MACE-MPA-0 (machine-learned potential) predicts that NbCuAl [No. 194] (remark: without LO-TO splitting) has a highest phonon wavenumber at q = 0 (without LO–TO splitting) of 317 cm-1. r2SCAN+D3(BJ) predicts that krypton [No. 194] (+2% [1-100] uniaxial strain) (remark: without LO-TO splitting) has a highest phonon wavenumber at q = 0 (without LO–TO splitting) of 50 cm-1. r2SCAN predicts that Cd4OS3 [No. 31] (remark: without LO-TO splitting) has a highest phonon wavenumber at q = 0 (without LO–TO splitting) of 409 cm-1. r2SCAN predicts that Zr3Zn3N [No. 227] (remark: without LO-TO splitting) has a highest phonon wavenumber at q = 0 (without LO–TO splitting) of 536 cm-1.